1. Mo2NbB6 [R-3m, no. 166]: PBEsol vL (polycrystal) 8.528 km/s, transverse elastic wave velocity in the polycrystal 4.797 km/s, Debye temperature from elastic constants 769.4 K
2. antifluorite sodium sulphide [Fm-3m, no. 225]: PBEsol vL (polycrystal) 5.397 km/s, transverse elastic wave velocity in the polycrystal 3.144 km/s, Debye temperature from elastic constants 365.8 K